Simulation summary

Compound & Symmetry & Case & Functional & Sommerfeld parameter γ [mJ/(mol K²)] & lab value \\
\hline
PdAgCuO4 & Imma & - & PBEsol+DMFT & 18.515 & - \\
Ti$_{2}$WSi$_{6}$ & C222, no. 21 & - & PBEsol+DMFT & 6.156 & - \\
yttrium ruthenate (Y2Ru2O7) & Fd$\bar{3}$m, no. 227 & biaxial ε$_{∥}$ = -3%, (001) plane & PBEsol+DMFT & 161.0 & - \\
NiRu$_{3}$Co$_{2}$ & Amm2, no. 38 & - & PBEsol+DMFT & 36.348 & - \\
IrRhHgGa & F$\bar{4}$3m, no. 216 & - & PBEsol+DMFT & 3.616 & - \\
nickel(II) telluride (NiTe) & R$\bar{3}$m, no. 166 & - & PBEsol+DMFT & 4.028 & - \\
V$_{2}$W$_{2}$CN & I$\bar{4}$m2, no. 119 & - & PBEsol+DMFT & 8.892 & - \\
VFeCoSi & P4$_{2}$22, no. 93 & - & PBEsol+DMFT & 22.976 & - \\
niobium monoboride (NbB) & I4$_{1}$/amd, no. 141 & - & PBEsol+DMFT & 1.412 & NbB (Cmcm): Sommerfeld coefficient = 1.55 mJ/(mol K²) \\
Ta$_{2}$TiSiC$_{4}$ & P3m1, no. 156 & ordering with P3m1 symmetry, 30% of pairs unlike & PBEsol+DMFT & 8.312 & - \\
MnAlSi(001) surface & P4/nmm, no. 129 & 22.8-Å-thick slab & PBEsol+DMFT & 33.51 & - \\
Zr$_{2}$VNiGe$_{2}$ & P$\bar{4}$m2, no. 115 & - & PBEsol+DMFT & 28.356 & - \\